Computed values

When the (101̄0) surface of ScMgAu₂Si₂ (space group P6̄m2) (outermost layer ScMg, subsurface 2 Si) is calculated with DFT (r2SCAN), the electron work function is 2.72 eV. When the (100) surface of LaCr₂Al₂₀ (space group Fd3̄m) (outermost layer a half layer of Al, subsurface Al) is calculated with DFT (r2SCAN), the electron work function is 4.37 eV. When the (100) surface of Sc₄Ir₇Ge₆ (space group Im3̄m) (outermost layer Sc₄Ir₂, subsurface Ge) is calculated with DFT (r2SCAN), the electron work function is 4.16 eV. When the (110) surface of LaZnAl (space group C2/m) (3.9 Å thick film) is calculated with r2SCAN+SOC, the electron work function is 3.25 eV.